When the Ti₃Ga/diamond(111) metal-semiconductor junction is calculated with r2SCAN with HSE06 band edges (remark: this method failed its lab check), the n-type Schottky barrier is 3.80 eV and the p-type Schottky barrier is 1.50 eV.